Task: estimate the r2SCAN with HSE06 band edges result for a zinc vacancy defect (v_Zn) in kesterite Ag₂ZnGeSe₄ (remark: further charges may be stable).
Answer: ZPL (e⁻ capture at q = 0) 0.94 eV, relaxation energy for electron capture in charge state 0 1.58 eV, average vibrational quantum for electron capture by a centre of charge 0 12 meV, HR factor S, lower limit (e⁻ capture, charge state 0) 136.5 and classical ΔEb for nonradiative electron capture at charge 0 0.06 eV

Task: estimate the r2SCAN with HSE06 band edges result for substitutional hydrogen on the oxygen site (H_O) in sinoite (Si₂ON₂) (remark: further charges may be stable).
Answer: E_ZPL (hole capture, initial charge -1) 3.61 eV, Franck–Condon relaxation energy on hole trapping by the -1 charge state 1.82 eV, photoluminescence peak energy for radiative recombination of a valence-band hole with the defect in charge state -1 1.79 eV and emission FWHM at 300 K for hole capture in charge state -1 0.85 eV